Simulation summary

When Mg₂Cd₃S₃Te₂ (space group R3m) (+1.6% uniaxial strain along [11-20]) is calculated with LDA, the computed band gap is 0.00 eV. When AgPSe₄ (space group P1̄) is calculated with r2SCAN+rVV10, the energy of formation is -0.01 eV per atom. We ran r2SCAN on ordered Hf₀.₇₅Ti₀.₂₅Zn₃ (space group P4/mmm) and found that its states at Fermi level with spin-orbit coupling is 0.56 per eV per atom and its cohesive energy with spin-orbit coupling is 2.74 eV/atom. When Rb₂K₅O₂I₃ (space group I4/mmm) is calculated with r2SCAN+rVV10, the quadrupole coupling size (O) is 0.140 MHz and the highest NQR line (O) is 0.042 MHz.